Computed values

r²SCAN run on Zr4C3 [C2/m] finished: cell volume V = 208.6 Å³, number of atoms in the cell = 14
r2SCAN+D3(BJ) run on CaThIBr₅ [No. 1] finished: cell volume V (Z = 1) = 299.0 Å³
PBEsol run on In₄MnPd₅ [No. 123] (remark: not the ground state) finished: cell volume V (10 atoms) = 165.5 Å³, volume per atom = 16.55 Å³
r2SCAN+U run on Li2FeO4 [I-42d] finished: cell volume V (Z = 4) = 319.8 Å³
PBEsol run on Ba2NdNbO6 [C2/m] finished: cell volume V (20 atoms) = 306.1 Å³
HSE06 run on HgSnF₆ [No. 148] finished: cell volume V (hexagonal axes, 24 atoms) = 414.3 Å³
MACE-MPA-0 (machine-learned potential) run on NiAu4 [I4/m] finished: cell volume V (Z = 2) = 166.4 Å³
r²SCAN run on Heusler Ru₂MnGa finished: cell volume V (16 atoms) = 211.7 Å³
PET-OMAD-S (machine-learned potential) run on ZrCu2Ge [Fm-3m] finished: cell volume V = 235.2 Å³, number of formula units Z = 4
PBEsol run on CoNiSi₂ [No. 4] finished: cell volume V = 86.29 Å³, number of formula units Z = 2
MACE-MPA-0 (machine-learned potential) run on Co₂GeSi [No. 4] finished: cell volume V = 92.30 Å³, number of formula units Z = 2
MS2 run on LaAu [No. 62] finished: cell volume V (8 atoms) = 214.1 Å³, volume per atom = 26.76 Å³
PET-MAD-S 1.6+D3(BJ) (machine-learned potential) run on SrSnF₆ [No. 166] finished: cell volume V (hexagonal axes) = 326.8 Å³, number of formula units Z = 3
r2SCAN+U run on Sm₃FeO₆ [No. 36] finished: cell volume V = 572.8 Å³, number of atoms in the cell = 40
LAK run on cubic strontium zirconate [No. 221] finished: cell volume V = 72.85 Å³, number of formula units Z = 1
LDA run on sinoite (disilicon dinitride oxide) finished: cell volume V = 236.6 Å³, number of atoms in the cell = 20
r²SCAN run on Zn₂Sn₂SbP₃ [No. 5] finished: cell volume V = 393.5 Å³, number of formula units Z = 2, volume per atom = 24.59 Å³
LDA run on NaSnN [No. 186] finished: cell volume V (Z = 2) = 101.6 Å³
SG4 run on PdZn₈ [No. 139] finished: cell volume V = 248.1 Å³, number of atoms in the cell = 18, volume per atom = 13.78 Å³
r²SCAN run on Ga2AlN3 [P3m1] finished: cell volume V = 66.58 Å³, number of formula units Z = 1
r2SCAN+D4 run on γ-copper(I) bromide finished: cell volume V (Z = 4) = 178.2 Å³
rev-vdW-DF2 run on Ti₂H₃Br₃ [No. 38] finished: cell volume V (16 atoms) = 351.0 Å³, volume per atom = 21.94 Å³
PBEsol run on Hf₂TaMoNb₂ [No. 74] finished: cell volume V = 439.7 Å³, number of formula units Z = 4, volume per atom = 18.32 Å³
r²SCAN run on HfZr₂Au₆ [No. 12] finished: cell volume V = 339.3 Å³, number of formula units Z = 2, volume per atom = 18.85 Å³
r²SCAN run on Mo₂CrB₆ [No. 166] finished: cell volume V (hexagonal axes) = 235.2 Å³, number of formula units Z = 3
r2SCAN+SOC run on Sc₂Cu₂Sn [No. 65] finished: cell volume V = 181.5 Å³, number of atoms in the cell = 10
r²SCAN run on Ca₂Pt₃O₈ [No. 166] finished: cell volume V (hexagonal axes) = 515.2 Å³, number of atoms in the cell = 39, volume per atom = 13.21 Å³
r2SCAN+rVV10 run on La6NiOs2Br3 [C2/m] finished: cell volume V = 692.4 Å³, number of formula units Z = 2, volume per atom = 28.85 Å³
rev-vdW-DF2 run on GeSSe [No. 156] finished: cell volume V = 64.11 Å³, number of atoms in the cell = 3
PBEsol run on LaPdHgGa₂ [No. 119] finished: cell volume V = 203.9 Å³, number of formula units Z = 2
PBE run on magnesium metaphosphate [No. 136] finished: cell volume V (Z = 2) = 151.5 Å³, volume per atom = 8.416 Å³
r²SCAN run on Ca2GaNbO6 [I4/m] finished: cell volume V (20 atoms) = 231.7 Å³, volume per atom = 11.59 Å³